Simulation summary

PBE run on Rb4KMnS4 (C2/c) finished: density = 2.64 g/cm³, cohesive energy = 3.00 eV/atom